Calculations on intermetallic MnRh4Zn2Sn (#123) with r²SCAN yield an energy above the ground-state hull of 9 meV atom⁻¹, an atomization energy per atom of 4.42 eV/atom, a DOS at the Fermi level of 0.44 per eV per atom, a γ_band of 8.40 mJ/(mol K²), a crystallographic density Dx of 10.42 g/cm3 and a formation enthalpy with spin-orbit coupling of -0.515 eV/atom. Calculations on Ba2In2O5 (barium indium oxide) (#12) with r²SCAN yield a heat capacity at constant volume (50 K) of 52.2 J/(mol K), a heat capacity at constant volume (100 K) of 108.0 J/(mol K), a heat capacity at constant volume (200 K) of 167.4 J/(mol K), a heat capacity at constant volume (298 K) of 192.6 J/(mol K), a heat capacity at constant volume (600 K) of 215.1 J/(mol K) and a heat capacity at constant volume (1000 K) of 221.4 J/(mol K). With r²SCAN, we obtain for Cr2GeVSe6 (#146) an energy above the ground-state hull of 101 meV atom⁻¹, an atomization energy per atom of 3.72 eV/atom, a DOS at the Fermi level of 0.41 per eV per atom, a γ_band of 9.6 mJ/(mol K²) and a crystallographic density Dx of 5.60 g/cm3. With r²SCAN, harmonic, at constant volume, we obtain for intermetallic DyNiIn (#189) (element: Ni) a r2SCAN harmonic phonon heat capacity at 298 K of 72.6 J/(mol K). Calculations on ordered Hf0.5Ti1.5N (#164) with r²SCAN yield an energy above the ground-state hull of 40 meV atom⁻¹, an atomization energy per atom of 6.39 eV/atom, a DOS at the Fermi level of 0.89 per eV per atom, a γ_band of 6.33 mJ/(mol K²), a crystallographic density Dx of 7.35 g/cm3 and a formation enthalpy with spin-orbit coupling of -1.396 eV/atom. Calculations on Ca2PF (#59) with r²SCAN yield a heat capacity at constant volume (50 K) of 15.6 J/(mol K), a heat capacity at constant volume (100 K) of 50.8 J/(mol K), a heat capacity at constant volume (200 K) of 82.0 J/(mol K), a heat capacity at constant volume (298 K) of 90.8 J/(mol K), a heat capacity at constant volume (600 K) of 97.6 J/(mol K) and a heat capacity at constant volume (1000 K) of 98.8 J/(mol K). With PBEsol+DMFT, we obtain for ordered NiWS1.5Se2.5 (#156) an electronic specific heat coefficient of 4.686 mJ/(mol K²). With PBEsol+DMFT, we obtain for the intermetallic Ta2Ru (001) surface (#139) (9.7 Å film) an electronic specific heat coefficient of 8.826 mJ/(mol K²). With r²SCAN, we obtain for intermetallic Sr2PtZn2 (#12) an energy above the ground-state hull of 20 meV atom⁻¹, an atomization energy per atom of 2.99 eV/atom, a DOS at the Fermi level of 0.60 per eV per atom, a γ_band of 7.10 mJ/(mol K²), a crystallographic density Dx of 6.28 g/cm3 and a formation enthalpy with spin-orbit coupling of -0.528 eV/atom. Calculations on Ba4CaNb3O12 (Im-3m) with r²SCAN yield an energy above the ground-state hull of 35 meV atom⁻¹, an atomization energy per atom of 6.36 eV/atom, a DOS at the Fermi level of 0.24 per eV per atom, a γ_band of 11.6 mJ/(mol K²) and a crystallographic density Dx of 6.10 g/cm3. With r²SCAN, we obtain for intermetallic Sc3Rh4Zn (#166) an energy above the ground-state hull of 5 meV atom⁻¹, an atomization energy per atom of 5.38 eV/atom, a DOS at the Fermi level of 0.27 per eV per atom, a γ_band of 5.04 mJ/(mol K²) and a crystallographic density Dx of 8.13 g/cm3. Calculations on Pd2Sn with Sb substituted for 1 of the 8 Sn atoms with r²SCAN yield a (V_compound − V_elements)/V_elements of -12.59 %, an energy of formation ΔEf of -0.5561 eV/atom and a ΔE vs. competing phases of 0.0067 eV/atom. With r²SCAN, we obtain for Ag2Au6Sb (Cmmm) an energy above the ground-state hull of 107 meV atom⁻¹, an atomization energy per atom of 3.16 eV/atom, a DOS at the Fermi level of 0.30 per eV per atom, a γ_band of 6.30 mJ/(mol K²), a crystallographic density Dx of 14.89 g/cm3 and a formation enthalpy with spin-orbit coupling of 0.054 eV/atom. With r²SCAN, we obtain for intermetallic MgNi5Ga4 (#123) an energy above the ground-state hull of 47 meV atom⁻¹, an atomization energy per atom of 3.97 eV/atom, a DOS at the Fermi level of 0.48 per eV per atom, a γ_band of 11.3 mJ/(mol K²) and a crystallographic density Dx of 8.04 g/cm3. With r²SCAN+rVV10, we obtain for Na3Th2PaTe6 (C2/m) an energy above the ground-state hull of 55 meV atom⁻¹, an atomization energy per atom of 4.38 eV/atom, a DOS at the Fermi level of 0.35 per eV per atom, a γ_band of 9.8 mJ/(mol K²), a crystallographic density Dx of 6.64 g/cm3 and a formation enthalpy with spin-orbit coupling of -1.208 eV/atom. With r²SCAN+U+rVV10, we obtain for FeCl4 (Cmmm) an energy above the ground-state hull of 178 meV atom⁻¹, a DOS at the Fermi level of 0.42 per eV per atom, a γ_band of 5.00 mJ/(mol K²) and a crystallographic density Dx of 2.90 g/cm3. Calculations on intermetallic Mg2Zr2Pt3 (#160) with r²SCAN yield an energy above the ground-state hull of 42 meV atom⁻¹, an atomization energy per atom of 5.51 eV/atom, a DOS at the Fermi level of 0.12 per eV per atom, a γ_band of 2.03 mJ/(mol K²), a crystallographic density Dx of 10.28 g/cm3 and a formation enthalpy with spin-orbit coupling of -0.951 eV/atom. Calculations on InHf4Te8 (R-3m) with r²SCAN+rVV10 yield an energy above the ground-state hull of 45 meV atom⁻¹, an atomization energy per atom of 4.66 eV/atom, a DOS at the Fermi level of 0.34 per eV per atom, a γ_band of 10.4 mJ/(mol K²), a crystallographic density Dx of 7.18 g/cm3 and a formation enthalpy with spin-orbit coupling of -0.853 eV/atom. Calculations on Sc2InSi (scandium indium silicide) (#11) with r²SCAN yield an energy above the ground-state hull of 106 meV atom⁻¹, an atomization energy per atom of 4.39 eV/atom, a DOS at the Fermi level of 0.65 per eV per atom, a γ_band of 6.16 mJ/(mol K²) and a crystallographic density Dx of 4.56 g/cm3. Calculations on La2Zn4Ge3Si (P-4m2) with r²SCAN yield an energy above the ground-state hull of 45 meV atom⁻¹, an atomization energy per atom of 3.49 eV/atom, a DOS at the Fermi level of 0.24 per eV per atom, a γ_band of 5.6 mJ/(mol K²) and a crystallographic density Dx of 6.65 g/cm3. Calculations on Ag3SbO3 (#162) with PET-MAD, harmonic, on a structure that the potential relaxed and DFT didn't yield an upper-to-lower edge frequency ratio of the lowest phonon band gap (machine-learning potential, 1 if no gap) of 1.28, a vibrational zero-point energy calculated with a machine learning force field of 51.1 meV atom⁻¹ and a MLIP vibrational entropy S_vib at 298 K of 205.8 J/(mol K). With r²SCAN, we obtain for La3YAg4 (P4/mmm) an energy above the ground-state hull of 10 meV atom⁻¹, an atomization energy per atom of 3.70 eV/atom, a DOS at the Fermi level of 0.76 per eV per atom, a γ_band of 14.32 mJ/(mol K²) and a crystallographic density Dx of 7.28 g/cm3. With r²SCAN, we obtain for intermetallic Ru2Al3 (#139) an energy above the ground-state hull of 0.0 meV atom⁻¹, an atomization energy per atom of 5.44 eV/atom, a DOS at the Fermi level of 0.23 per eV per atom, a γ_band of 2.75 mJ/(mol K²) and a crystallographic density Dx of 6.95 g/cm3. With r²SCAN, we obtain for Au3Sn2Si (gold tin silicide) (#15) an energy above the ground-state hull of 84 meV atom⁻¹, an atomization energy per atom of 3.58 eV/atom, a DOS at the Fermi level of 0.36 per eV per atom, a γ_band of 5.04 mJ/(mol K²), a crystallographic density Dx of 10.38 g/cm3 and a formation enthalpy with spin-orbit coupling of -0.023 eV/atom.